NbMo₂Al (P4₂/mmc) | r2SCAN | net magnetic moment μ 0.00 Bohr magnetons per atom
monolayer MoSe2 on Zr(10-10) | r2SCAN+rVV10 with HSE06 band edges (remark: the sheet didn't stay whole; this method failed a lab check: a barrier's change between two contacts, against spectra) | electron Schottky barrier 0.835 eV | hole Schottky barrier 0.970 eV
BeAl₆O₁₀ (P2₁/c) | rev-vdW-DF2 | formation energy from the elements -3.19 eV/atom; vs lab value: BeAl6O10 (phase not stated): formation enthalpy = -1342.6 kcal/mol (298 K)
Rb₃TaF₈ (P6₃mc) | r2SCAN | energy above the ground-state hull 0.0 meV atom⁻¹ | E_coh per atom 4.82 eV/atom | ρ 4.72 g/cm³ | spin-orbit-corrected formation energy per atom -3.380 eV/atom
Sr₂Pd₄ZnSi₃ (P4̄m2), bismuth atom occupying a silicon lattice site (Bi_Si) (4-fold site), substituted fraction x = 1/12 | PBEsol | substitution energy E_sub 0.41 eV
La₂Cu₄ZnGa₃ (P4̄m2) | r2SCAN | density of states at the Fermi energy 0.69 per eV per atom
CuCrSe₂ (R3m) | r2SCAN | electron effective mass mn* (density of states) 7.6 m_0 | conduction-band effective DOS at room temperature 5.3e+20 cm^-3 | energy distance to the next-lowest conduction band with the same spin orientation 0.55 eV | hole effective mass 0.87 m_0 | mdh* 1.2 m_0 | effective density of states for holes at room temperature 3.4e+19 cm^-3
Sr2ZnGe2O7 (P-421m) | r2SCAN | electron band mass 0.41 m_0